We ran derived from strained cells' stresses (r²SCAN) on CsSnSb (space group P3m1) (temperature: 600, bands: hse06, carriers: holes, doping: 19) and found that its longitudinal sound velocity is 2.8 km/s.